Computed values

Formula  Space group  Theory  Result
tetragonal LuNi2Si2  #139  r²SCAN  cell volume V 142.9 Å³; number of atoms in the cell 10; volume per atom 14.29 Å³
RbCoF3  Pm-3m  r²SCAN+D4  conventional cell volume (5 atoms) 69.05 Å³; volume per atom 13.81 Å³
hexagonal Sr2Ag2CTe  #187  PET-OMat-S (machine-learned potential)  volume of the unit cell 153.0 Å³; number of formula units Z 1
C14H18Br2At2N2  P-1  HSE06  conventional cell volume 581.0 Å³; number of formula units Z 1; volume per atom 15.29 Å³
cubic ZrWV2  #225  PBEsol  unit cell volume 248.2 Å³; number of atoms in the cell 16
hexagonal GaSi5  #187  SevenNet-l3i5 (machine-learned potential)  conventional cell volume 91.50 Å³; number of atoms in the cell 6
hexagonal AuHg3  #194  PBE+D3(BJ)  unit cell volume (8 atoms) 172.5 Å³; volume per atom 21.56 Å³
orthorhombic B5N2As3  #44  HSE06  unit cell volume (Z = 2) 201.9 Å³